With r²SCAN with hybrid band edges, we obtain for an a-Al0.9Mg0.1O1.45 gate dielectric on 4H-SiC (remark: a learned potential made the glass) a valence band offset ΔEv (positive if lower in Al0.9Mg0.1O1.45) of 3.188 eV.
With r²SCAN with hybrid band edges, we obtain for amorphous Si0.7Sc0.3O1.85 on 4H-SiC (remark: a learned potential made the glass) a valence band offset ΔEv (positive if lower in Si0.7Sc0.3O1.85) of 2.764 eV.
With r²SCAN with HSE06 band edges, we obtain for crystalline Zr3YC4 on amorphous ZrO2 with 2 O/nm² between them (remark: a learned potential made the glass; doubtful) a p-type barrier height of 4.324 eV.
With r²SCAN with HSE06 band edges, we obtain for the AuTi–a-Al2O3 interface (remark: a learned potential made the glass; doubtful) a p-type barrier height of 4.319 eV.
Calculations on the MoTi–a-Al2O3 interface with r²SCAN with HSE06 band edges (remark: a learned potential made the glass; doubtful) yield a p-type barrier height of 4.562 eV.
With r²SCAN with HSE06 band edges, we obtain for the crystalline NbYC2–a-ZrO2 interface, with 7 O/nm² at the interface (remark: a learned potential made the glass; doubtful) a p-type barrier height of 4.088 eV.
Calculations on Au (111)/ML BiOBr with r²SCAN+rVV10 with HSE06 band edges (remark: this method failed a lab check: a barrier's change between two contacts, against spectra) yield a p-type barrier height of 3.16 eV.
Calculations on Fd-3m Bi2Ir2O7 (111)/R-3m Bi2GeTe4 (0001) with r²SCAN+rVV10 with HSE06 band edges (remark: this method failed a lab check: a barrier's change between two metals on one substrate) yield a p-type barrier height of 0.959 eV.
Calculations on an a-Si0.9Zr0.1O2 gate dielectric on GaN with r²SCAN with hybrid band edges (remark: a learned potential made the glass) yield a valence band offset ΔEv (positive if lower in Si0.9Zr0.1O2) of 2.067 eV.
Calculations on amorphous Al0.6Nb0.4O1.9 on GaN with r²SCAN with hybrid band edges (remark: a learned potential made the glass) yield a valence band offset ΔEv (positive if lower in Al0.6Nb0.4O1.9) of 1.62 eV.
Calculations on an a-P0.9Ca0.1O2.35 gate dielectric on GaN with r²SCAN with hybrid band edges (remark: a learned potential made the glass) yield a valence band offset ΔEv (positive if lower in P0.9Ca0.1O2.35) of 1.16 eV.
With r²SCAN+rVV10 with HSE06 band edges, we obtain for monolayer PbI2 on TiC(100) (remark: this method failed a lab check: a barrier's change between two contacts, against spectra) a p-type barrier height of 2.26 eV.
With r²SCAN+rVV10 with HSE06 band edges, we obtain for IrO2 (110)/ML BiOI (remark: the sheet didn't stay whole; this method failed a lab check: a barrier's change between two contacts, against spectra) a p-type barrier height of 2.03 eV.
With r²SCAN with HSE06 band edges, we obtain for Ir3Mo on amorphous SiO2 (remark: a learned potential made the glass; doubtful) a p-type barrier height of 4.525 eV.
With r²SCAN with HSE06 band edges, we obtain for the largely disordered BaHf–a-HfSiO4 interface (remark: a learned potential made the glass; doubtful) a p-type barrier height of 5.245 eV.
Calculations on the AgGa–a-SiO2 interface with r²SCAN with HSE06 band edges (remark: a learned potential made the glass; doubtful) yield a p-type barrier height of 5.131 eV.
With r²SCAN with HSE06 band edges, we obtain for MoPt on amorphous SiO2 (remark: a learned potential made the glass; doubtful) a p-type barrier height of 4.656 eV.
With r²SCAN with hybrid band edges, we obtain for an a-Mg0.6Zr0.4O1.4 gate dielectric on 4H-SiC (remark: a learned potential made the glass) a valence band offset ΔEv (positive if lower in Mg0.6Zr0.4O1.4) of 2.617 eV.
With r²SCAN with HSE06 band edges, we obtain for the Mn3Ru–a-HfSiO4 interface (remark: a learned potential made the glass; doubtful) a p-type barrier height of 4.28 eV.
Calculations on the largely disordered Mg–a-Al2O3 interface, with 7 O/nm² at the interface with r²SCAN with HSE06 band edges (remark: a learned potential made the glass; doubtful) yield a p-type barrier height of 5.238 eV.
Calculations on the Ni3Ta–a-ZrO2 interface with r²SCAN with HSE06 band edges (remark: a learned potential made the glass; doubtful) yield a p-type barrier height of 3.651 eV.
Calculations on P6322 Ni3N(0001) on Pm-3m CsPbCl3(100) with r²SCAN+rVV10 with HSE06 band edges (remark: this method failed a lab check: a barrier's change between two metals on one substrate) yield a p-type barrier height of 0.777 eV.
Calculations on the Mn3Pt–a-Al2O3 interface with r²SCAN with HSE06 band edges (remark: a learned potential made the glass; doubtful) yield a p-type barrier height of 3.924 eV.
With r²SCAN with HSE06 band edges, we obtain for crystalline TaTc on amorphous ZrO2 with 2 O/nm² between them (remark: a learned potential made the glass; doubtful) a p-type barrier height of 3.977 eV.